According to r2SCAN meta-GGA, TaMnRu₂ (Fm-3m) has a volume-normalised absorption cross-section of a small spherical particle in water over 400–700 nm of 7.7 μm²/μm³ and a volume-normalised absorption cross-section of a small spherical particle in water over 700–1350 nm of 3.8 μm²/μm³.
According to r2SCAN+U, CrReO₄ (C2/m) has a volume-normalised absorption cross-section of a small spherical particle in water over 400–700 nm of 8.4 μm²/μm³ and a volume-normalised absorption cross-section of a small spherical particle in water over 700–1350 nm of 3.4 μm²/μm³.
According to r2SCAN meta-GGA, Y₂AlSn (P2₁/m) has a volume-normalised absorption cross-section of a small spherical particle in water over 400–700 nm of 15 μm²/μm³ and a volume-normalised absorption cross-section of a small spherical particle in water over 700–1350 nm of 7.9 μm²/μm³.
According to r2SCAN meta-GGA, Ca₂LaPd₉ (R-3m) has a volume-normalised absorption cross-section of a small spherical particle in water over 400–700 nm of 17 μm²/μm³ and a volume-normalised absorption cross-section of a small spherical particle in water over 700–1350 nm of 4.5 μm²/μm³.